First-principles data

We ran r2SCAN+rVV10 on Rb4KCuSb2 (R-3m) and found that its EFG Vzz (K) is -0.052 ×10²¹ V/m², its K quadrupolar asymmetry parameter ηQ is 0.00, its K quadrupolar coupling magnitude is 0.076 MHz, its highest NQR transition frequency for K is 0.038 MHz, its EFG Vzz (Cu) is -8.49 ×10²¹ V/m² and its Cu quadrupolar asymmetry parameter ηQ is 0.00.
We ran r2SCAN meta-GGA on Ca2In5Bi (Pbam) and found that its EFG Vzz (Ca) is 0.41 ×10²¹ V/m², its Ca quadrupolar asymmetry parameter ηQ is 0.08, its Ca quadrupolar coupling magnitude is 0.409 MHz, its highest NQR transition frequency for Ca is 0.088 MHz, its EFG Vzz (Bi) is 61.8 ×10²¹ V/m² and its Bi quadrupolar asymmetry parameter ηQ is 0.33.
When Ti2Nb2Rh (I4/mmm) is calculated with r2SCAN meta-GGA, the EFG Vzz (Ti) is -0.16 ×10²¹ V/m², the Ti quadrupolar asymmetry parameter ηQ is 0.00, the Ti quadrupolar coupling magnitude is 0.953 MHz, the highest NQR transition frequency for Ti is 0.204 MHz, the EFG Vzz (Nb) is 4.22 ×10²¹ V/m² and the Nb quadrupolar asymmetry parameter ηQ is 0.00.
When KY2AuTe4 (Cmcm) is calculated with r2SCAN+rVV10, the EFG Vzz (K) is -0.58 ×10²¹ V/m², the K quadrupolar asymmetry parameter ηQ is 0.10, the K quadrupolar coupling magnitude is 0.852 MHz, the highest NQR transition frequency for K is 0.427 MHz, the EFG Vzz (Y) is 1.55 ×10²¹ V/m² and the Y quadrupolar asymmetry parameter ηQ is 0.13.
When Ca2Pd3GaSi4 (P-4m2) is calculated with r2SCAN meta-GGA, the EFG Vzz (Ca) is 1.59 ×10²¹ V/m², the Ca quadrupolar asymmetry parameter ηQ is 0.33, the Ca quadrupolar coupling magnitude is 1.57 MHz, the highest NQR transition frequency for Ca is 0.333 MHz, the EFG Vzz (Ga) is -3.96 ×10²¹ V/m² and the Ga quadrupolar asymmetry parameter ηQ is 0.00.
We ran r2SCAN meta-GGA on YCr2Si2 (I4/mmm) and found that its EFG Vzz (Si) is 1.90 ×10²¹ V/m² and its Si quadrupolar asymmetry parameter ηQ is 0.00.
When Mg3ReN4 (Pmn21) is calculated with r2SCAN meta-GGA, the EFG Vzz (Re) is -15.3 ×10²¹ V/m², the Re quadrupolar asymmetry parameter ηQ is 0.36, the Re quadrupolar coupling magnitude is 716 MHz and the highest NQR transition frequency for Re is 210 MHz.
When tetragonal niobium oxide phosphate is calculated with r2SCAN meta-GGA, the EFG Vzz (Nb) is 0.87 ×10²¹ V/m², the Nb quadrupolar asymmetry parameter ηQ is 0.00, the Nb quadrupolar coupling magnitude is 6.72 MHz, the highest NQR transition frequency for Nb is 1.12 MHz, the EFG Vzz (P) is 1.28 ×10²¹ V/m² and the P quadrupolar asymmetry parameter ηQ is 0.00.
When CaMg4S5 (C2/m) is calculated with r2SCAN meta-GGA, the EFG Vzz (Ca) is 0.46 ×10²¹ V/m², the Ca quadrupolar asymmetry parameter ηQ is 0.49, the Ca quadrupolar coupling magnitude is 0.453 MHz and the highest NQR transition frequency for Ca is 0.095 MHz.
When NaCu2AsSe4 (I-42m) is calculated with r2SCAN meta-GGA, the EFG Vzz (Se) is 45.9 ×10²¹ V/m² and the Se quadrupolar asymmetry parameter ηQ is 0.46.
When Eu3GaO6 (Cmc21) is calculated with r2SCAN meta-GGA, the EFG Vzz (Ga) is -4.64 ×10²¹ V/m², the Ga quadrupolar asymmetry parameter ηQ is 0.66, the Ga quadrupolar coupling magnitude is 19.2 MHz and the highest NQR transition frequency for Ga is 10.3 MHz.
When PrPdIn (P-62m) is calculated with r2SCAN meta-GGA, the EFG Vzz (In) is -2.94 ×10²¹ V/m², the In quadrupolar asymmetry parameter ηQ is 0.56, the In quadrupolar coupling magnitude is 54.9 MHz and the highest NQR transition frequency for In is 8.92 MHz.
When LaAlGeO5 (C2/c) is calculated with r2SCAN meta-GGA, the EFG Vzz (La) is 23.9 ×10²¹ V/m², the La quadrupolar asymmetry parameter ηQ is 0.18, the La quadrupolar coupling magnitude is 119 MHz, the highest NQR transition frequency for La is 25.4 MHz, the EFG Vzz (Al) is -4.76 ×10²¹ V/m² and the Al quadrupolar asymmetry parameter ηQ is 0.46.
When Sc5Si2Sb (I4/mcm) is calculated with r2SCAN meta-GGA, the EFG Vzz (Si) is 2.80 ×10²¹ V/m², the Si quadrupolar asymmetry parameter ηQ is 0.23, the EFG Vzz (Sb) is 5.41 ×10²¹ V/m², the Sb quadrupolar asymmetry parameter ηQ is 0.00, the Sb quadrupolar coupling magnitude is 71.0 MHz and the highest NQR transition frequency for Sb is 21.3 MHz.
We ran r2SCAN meta-GGA on Sr13Si14O (C2/m) and found that its EFG Vzz (O) is -3.78 ×10²¹ V/m², its O quadrupolar asymmetry parameter ηQ is 0.68, its O quadrupolar coupling magnitude is 2.34 MHz and its highest NQR transition frequency for O is 0.653 MHz.
We ran r2SCAN meta-GGA on La2PdPt4Ga3 (P-4m2) and found that its EFG Vzz (La) is -4.75 ×10²¹ V/m², its La quadrupolar asymmetry parameter ηQ is 0.94, its La quadrupolar coupling magnitude is 23.6 MHz, its highest NQR transition frequency for La is 4.58 MHz, its EFG Vzz (Pd) is -1.55 ×10²¹ V/m² and its Pd quadrupolar asymmetry parameter ηQ is 0.00.
We ran r2SCAN meta-GGA on Sc8GeP3Te4 (R-3m) and found that its EFG Vzz (Ge) is 0.77 ×10²¹ V/m², its Ge quadrupolar asymmetry parameter ηQ is 0.00, its Ge quadrupolar coupling magnitude is 3.66 MHz, its highest NQR transition frequency for Ge is 0.609 MHz, its EFG Vzz (P) is -0.16 ×10²¹ V/m² and its P quadrupolar asymmetry parameter ηQ is 0.77.
When NaLaCu2F8 (I422) is calculated with r2SCAN+U, the EFG Vzz (F) is 8.05 ×10²¹ V/m² and the F quadrupolar asymmetry parameter ηQ is 0.29.
When GaPoCl (Pnnm) is calculated with r2SCAN+rVV10, the EFG Vzz (Ga) is -1.39 ×10²¹ V/m², the Ga quadrupolar asymmetry parameter ηQ is 0.35, the Ga quadrupolar coupling magnitude is 5.76 MHz, the highest NQR transition frequency for Ga is 2.94 MHz, the EFG Vzz (Po) is -29.5 ×10²¹ V/m² and the Po quadrupolar asymmetry parameter ηQ is 0.11.
When Y4RuGa12 (Im-3m) is calculated with r2SCAN meta-GGA, the EFG Vzz (Y) is 2.98 ×10²¹ V/m², the Y quadrupolar asymmetry parameter ηQ is 0.00 and the EFG Vzz (Ru) is 0.00 ×10²¹ V/m².
We ran r2SCAN+rVV10 on Ag4Sn3Te8 (R-3m) and found that its EFG Vzz (Sn) is 2.77 ×10²¹ V/m² and its Sn quadrupolar asymmetry parameter ηQ is 0.46.
We ran r2SCAN meta-GGA on FeTh2S5 (C2/c) and found that its EFG Vzz (Fe) is 12.4 ×10²¹ V/m², its Fe quadrupolar asymmetry parameter ηQ is 0.98, its EFG Vzz (Th) is -15.1 ×10²¹ V/m², its Th quadrupolar asymmetry parameter ηQ is 0.90, its Th quadrupolar coupling magnitude is 1136 MHz and its highest NQR transition frequency for Th is 305 MHz.
When Y3Ag2Sn4 (C2/m) is calculated with r2SCAN meta-GGA, the EFG Vzz (Ag) is 2.40 ×10²¹ V/m² and the Ag quadrupolar asymmetry parameter ηQ is 0.05.
We ran r2SCAN meta-GGA on Li5ScCl8 (Cmmm) and found that its EFG Vzz (Sc) is 0.65 ×10²¹ V/m², its Sc quadrupolar asymmetry parameter ηQ is 0.70, its Sc quadrupolar coupling magnitude is 3.47 MHz and its highest NQR transition frequency for Sc is 0.705 MHz.